Within PBEsol, L10 AgPd [P4/mmm] is found to have a volume of the unit cell of 31.01 Å³ and a number of formula units Z of 1.

Within r2SCAN+rVV10, Hf2NiSb2 [I-42d] is found to have a volume of the unit cell of 415.2 Å³, a number of formula units Z of 4 and a volume per atom of 20.76 Å³.

F-samarium disilicate was studied in r2SCAN, where its volume of the unit cell (44 atoms) equals 594.9 Å³.

CoPt [Pm3̄m, cubic] was studied in r2SCAN+rVV10, where its volume of the unit cell (2 atoms) equals 27.42 Å³.

SrHg [Pm3̄m, cubic] was studied in PBEsol (remark: doubtful), where its volume of the unit cell (Z = 1) equals 60.93 Å³.

In₂Al₂N₃P [R3m, rhombohedral] was studied in r2SCAN, where its volume of the unit cell (hexagonal axes) equals 357.0 Å³, its number of formula units Z equals 3 and its volume per atom equals 14.88 Å³.

Ag₆AlIn₃ [Cm, monoclinic] was studied in PET-OMAD-S (machine-learned potential), where its volume of the unit cell equals 368.1 Å³ and its number of atoms in the cell equals 20.

Ta₂Pt [P4/nmm, tetragonal] was studied in HSE06, where its volume of the unit cell (6 atoms) equals 102.7 Å³.

Co [Fm-3m] was studied in r2SCAN, where its volume of the unit cell equals 43.31 Å³, its number of atoms in the cell equals 4 and its volume per atom equals 10.83 Å³.

PtPdGeSi [Pmn21] was studied in SevenNet-0 (machine-learned potential), where its volume of the unit cell (8 atoms) equals 128.3 Å³.

Within SevenNet-0 (machine-learned potential), VMo₂ [C2/m, monoclinic] is found to have a volume of the unit cell of 181.0 Å³ and a number of atoms in the cell of 12.

Within r2SCAN+D3(BJ)-ATM, ScAl₂F₉ [P3̄m1, trigonal] is found to have a volume of the unit cell of 156.4 Å³, a number of formula units Z of 1 and a volume per atom of 13.03 Å³.